First-principles data

| crystal | symmetry | system | expt. | theory | result |
|---|---|---|---|---|---|
| Ag2SiSe3 | #36 | - | - | r2SCAN | electronic permittivity by r2SCAN 7.59 |
| ZrSnPtSe4S2 | Cm | - | - | PBEsol | theoretical band gap 0.63 eV |
| ZrCo2Si2 | #139 | - | - | r2SCAN | volume 13.3 Å³ per atom |
| TlAg2TcCl8 | #2 | - | - | r2SCAN+rVV10 | mean electron effective mass 3.20 electron masses |
| rock salt sodium hydride | - | - | a = 4.88 Å (rock salt, X-ray diffraction) | r2SCAN | lattice constant a 4.779 Å |
| GaAlP2 | Pmn21 | - | - | PET-OMat-S (machine-learned potential) | volume 20.9 Å³ per atom |
| TiO(SO4)·H2O | P212121 | - | - | r2SCAN | distance to the next valence band 0.00 eV |
| AgTeF5 | #15 | - | - | r2SCAN | r2SCAN gap without the coupling 1.56 eV |
| W2MoSe2Te4 | P-6m2 | neutral W interstitial, 36-atom cell | - | r2SCAN+rVV10 | largest shift of a host atom 1.480 Å |
| Fe4Rh2Pd2Pt | C2/m | - | - | r2SCAN | site moments (Rh) 0.87 μB; site moments (Pd) 0.35 μB; site moments (Pt) 0.42 μB |
| Cs2MnNpO6 | I4/mmm | - | - | r2SCAN+U | energy above hull 169 meV/atom; density 6.21 g/cm³ |
| TaNiRhZn | #216 | - | - | r2SCAN | reflectance (450 nm) 54 %; reflectance (550 nm) 50 %; reflectance (633 nm) 49 %; reflectance (650 nm) 49 % |